First-principles data

Formula	Symmetry	Functional	Remark	Net magnetic moment [μB/formula unit]
cubic manganese aluminum (MnAl)	Pm-3m	LDA	another spin order may be lower	1.78
monoclinic intermetallic K7Sr2Ni	C2/m	r²SCAN	-	0.00
Hf3P	I-4	r²SCAN	-	0.00
hexagonal intermetallic FeGa	P6_3/mmc	r²SCAN	-	0.00
hexagonal intermetallic AcAl2	P6/mmm	r²SCAN	-	0.00
Li6RhIn	Amm2	r²SCAN	-	0.00
cubic intermetallic SrYRh4	F-43m	r²SCAN	-	0.00
orthorhombic intermetallic Th3Mn	Cmcm	r²SCAN	-	0.00